DFT results

compound	space group	functional	result
Hf5MnZn4	P4/mmm	r²SCAN	ħω_max 32 meV
Ag2MnCr2Se6	C2/m	r2SCAN shifted to the HSE06 gap	zero-frequency electronic refractive index 4.03; optical permittivity ε_opt 16.2; index of refraction at 589 nm 3.70; long-wavelength refractive-index anisotropy 0.753; optical birefringence at 589 nm 0.279; photon energy at which the direct absorption coefficient reaches 1 μm⁻¹ 0.57 eV
V2PdAsS4	P-3m1	HSE	density of states within about 0.2 eV of the Fermi energy 0.327 states/eV per atom
CsRbLi2S2	P4mm	r²SCAN	E_form -1.40 eV/atom
LaYAg2	Fm-3m	RPA@r2SCAN	E_form -0.24 eV/atom
Sr2Tc2Si2C	C2/m	r²SCAN	mean Bader effective charge QB of Sr 1.40 e; mean Bader effective charge QB of Tc -0.30 e; mean Bader effective charge QB of Si -0.49 e; mean Bader effective charge QB of C -1.21 e
Sr2GeTe2S2	P2_1/m	HSE06 with spin–orbit coupling	600 K conductivity-to-relaxation-time ratio (undoped) 0.00027 ×10¹⁸ per Ω m s; 900 K conductivity-to-relaxation-time ratio (undoped) 0.012 ×10¹⁸ per Ω m s
Hf4PtGe	P4/mcc	r²SCAN	absorption cross section per particle volume (C_abs/V) for a small sphere immersed in water, 400 to 700 nm 16 μm²/μm³; absorption cross section per particle volume (C_abs/V) for a small sphere immersed in water, 700 to 1350 nm 6.0 μm²/μm³